First-principles data

compound; case; functional; association energy (positive = bound) for Cd_Ga^{×} + Si_Ga^{•} → (Cd_Ga-Si_Ga)^{•} [eV]; association energy (positive = bound) for Cd_Ga′ + Si_Ga^{•} → (Cd_Ga-Si_Ga)^{×} [eV]
gallium nitride (GaN); Cd_Ga-Si_Ga pair; DFT-r2SCAN; 0.26; 0.62